Calculated properties

According to DFT-r2SCAN, Ga6Co5Sr in P6/mmm has a cell volume of 186.1 Å³, a number of formula units Z of 1 and a volume per atom of 15.51 Å³.
According to PET-MAD-S 1.6 (machine-learned potential), ZrPbF6 in Fm-3m has a cell volume (Z = 4) of 721.0 Å³ and a volume per atom of 22.53 Å³.
At the DFT-PBEsol level, Mg3Sb2As4 in P-43m shows a cell volume (Z = 1) of 250.3 Å³ and a volume per atom of 27.81 Å³.
According to SevenNet-0 (machine-learned potential), ThCa2Te4 in Cmmm has a cell volume of 523.3 Å³, a number of formula units Z of 2 and a volume per atom of 37.38 Å³.
At the r2SCAN+rVV10 level, LaFrS2 in R-3m shows a cell volume (hexagonal axes, Z = 3) of 397.1 Å³.
According to DFT-PBE, cubic SrF2 has a cell volume (12 atoms) of 201.5 Å³.
At the DFT-r2SCAN level, TaCo2Si3 in P-4m2 shows a cell volume (Z = 1) of 82.94 Å³.
According to DFT-PBEsol, MoVSiGe3 in Cm has a cell volume (12 atoms) of 169.6 Å³.
At the DFT-r2SCAN level, Al2V5C3 in R-3m shows a cell volume (hexagonal axes, Z = 3) of 337.8 Å³ and a volume per atom of 11.26 Å³.
According to DFT-r2SCAN, Al2Au2La in I4/mmm has a cell volume (10 atoms) of 210.2 Å³.
At the PET-OMat-S (machine-learned potential) level, CdMnSeTe in R3m (remark: not the ground state) shows a cell volume (hexagonal axes, 12 atoms) of 368.2 Å³ and a volume per atom of 30.69 Å³.
According to DFT-r2SCAN, Al3AuCuNiZr3 in P-6 has a cell volume of 152.6 Å³ and a number of atoms in the cell of 9.
At the DFT-PBE level, SnGeBi2Sb2Se8 in P2 shows a cell volume (14 atoms) of 407.7 Å³.
At the vdW-DF-cx level, rock-salt AgBr in Fm-3m shows a cell volume of 189.9 Å³ and a number of formula units Z of 4.
According to rVV10, ordered Ge0.5Sn0.5O in Cmc21 has a cell volume of 273.2 Å³ and a number of atoms in the cell of 16.
At the DFT-HSE06 level, In2ScKI5Cl in P1 shows a cell volume of 434.8 Å³ and a number of atoms in the cell of 10.
At the DFT-r2SCAN level, ScCuSeS in C2/m shows a cell volume of 313.6 Å³ and a number of formula units Z of 4.
According to DFT-r2SCAN, Ta3NbW2Ag2 in Pmm2 has a cell volume of 138.5 Å³, a number of atoms in the cell of 8 and a volume per atom of 17.31 Å³.
According to DFT-HSE06, NiPt2W in Pmmm has a cell volume of 56.00 Å³ and a number of formula units Z of 1.
At the HSEsol level, KCu3Ni3ScP8O28 in P2 shows a cell volume (44 atoms) of 472.6 Å³ and a volume per atom of 10.74 Å³.
According to DFT-PBE, TiVO4 in I-4m2 has a cell volume of 135.7 Å³ and a number of formula units Z of 2.
At the MACE-MPA-0 (machine-learned potential) level, La3Te2S2 in C2/m shows a cell volume (14 atoms) of 466.8 Å³.
According to DFT-r2SCAN, KPtPb in P213 has a cell volume (12 atoms) of 391.7 Å³.
At the r2SCANh level, NbYBa2O6 in Fm-3m shows a cell volume of 601.6 Å³ and a number of atoms in the cell of 40.